DFT results

| Compound | Space group | Case | Functional | Remark | Sommerfeld parameter γ [mJ/(mol K²)] |
|---|---|---|---|---|---|
| Co2Pt2CuAl | P4mm | - | PBEsol+DMFT | - | 84.42 |
| intermetallic TiAg3 | Fm-3m | - | PBEsol+DMFT | - | 12.308 |
| MgV4C2Sb | P-6m2 | - | PBEsol+DMFT | - | 21.928 |
| intermetallic Fe2Ir | Cmcm | (001) face, t_film = 10.1 Å | PBEsol+DMFT | not the ground state | 30.57 |